MnPd2Ge (Cmcm) by PBEsol+DMFT => highest long-lived on-site d-electron moment in the paramagnetic (PM) phase 3.846 Bohr magnetons, maximum equal-time d-shell moment 3.938 Bohr magnetons
La₂Ni₄Al₅ (Fmmm) by r²SCAN => mean ε2 over 800–2500 nm (interband only, no Drude term) 32
LiAcNbN₃ (C2/c) by r²SCAN => Vzz(Nb) 4.92 ×10²¹ V/m², asymmetry parameter of the electric field gradient at Nb 0.54, magnitude of the Nb quadrupole coupling constant 38.1 MHz, frequency of the uppermost Nb NQR line 6.20 MHz
IrGe₄ (P3₁21) by r²SCAN => average on-site force constant of Ir 247 N/m, average on-site force constant of Ge 129 N/m
MnV₄S₈ (F4̄3m) by HSE06 => calculated energy band gap 1.22 eV
Ca2MnAs2 (Ibam) by r²SCAN + SOC => anisotropy constant K 0.044 MJ/m³, E_MAE 0.033 meV per magnetic atom
Cu₂Sn₂Te₃ (P2₁/c), pressure: 2 GPa by TM => near-Fermi-level density of states (DOS, window half-width ≈ 0.4 eV) 0.306 states/eV per atom
marcasite-type FeP2 (Pnnm), electrons by r²SCAN + SOC (remark: The undoped crystal's own electrons and holes change the coefficient by 10 μV/K or more up to 10¹⁸ per cm³ at 600 K and up to 10²⁰ at 900 K, and the second set's often at heavier doping and lower temperature too. Those values hang on the gap, and on giving electrons and holes the same relaxation time. r2SCAN usually makes a gap too narrow. HSE06 gives these bands a gap of 1.54 eV) => peak relaxation-time-normalized power factor at 300 K 11 ×10¹⁰ W/(m K² s), peak relaxation-time-normalized power factor at 600 K 32 ×10¹⁰ W/(m K² s), peak relaxation-time-normalized power factor at 900 K 58 ×10¹⁰ W/(m K² s)
Ba₂HfSnO₆ (Fm3̄m) by r²SCAN => frequency of the uppermost O NQR line 0.975 MHz
Cr2O3 (R-3c) by r²SCAN+rVV10 (remark: with HSE06's ε∞) => highest vibrational frequency at Γ including longitudinal-transverse optical splitting 755 cm-1
hafnium dioxide, Sᵢ diffusion, polar orthorhombic, charge state +2 by HSE06 (remark: this method missed its lab check) => Em along [0 0 1] 1.27 eV
Mn₃Ga₂Al₂ (P4/mmm) by r²SCAN => incompressibility 78 GPa